Calculated properties

[r2SCAN meta-GGA] AcAg2F6 in C2/m: net magnetization = 0.083 T, spin polarization at EF = -100 %
[r2SCAN meta-GGA] Tl3AsS3 in R3m: refractive index for light polarized perpendicular to the c axis = 3.060, refractive index for light polarized along the c axis = 2.853
[r2SCAN meta-GGA] Ti5Si3 on AlGaAs2(001): specific interface energy γi = 0.820 J m-2
[r2SCAN meta-GGA] Ba2MgGa3Ge4 in P-4m2: C_abs/V of a small sphere in water (400–700 nm) = 11 μm²/μm³, C_abs/V of a small sphere in water (700–1350 nm) = 5.8 μm²/μm³
[r2SCAN meta-GGA] Rh2PdSn4 in R-3m: C_abs/V of a small sphere in water (400–700 nm) = 15 μm²/μm³, C_abs/V of a small sphere in water (700–1350 nm) = 6.8 μm²/μm³
[r2SCAN meta-GGA] niggliite (PtSn), Ti replacing Pt, 1 out of 16: DOS within ~0.4 eV of EF = 0.395 states/eV per atom
[r²SCAN+rVV10] Ga7NP6 in I-4m2: enthalpy of formation = -0.44 eV/atom
[HSE06 hybrid DFT] CdZnSe2 in R3m, Li replacing Cd: (0/-1) CTL above the VBM = 0.09 eV, (0/-1) CTL below the CBM = 1.64 eV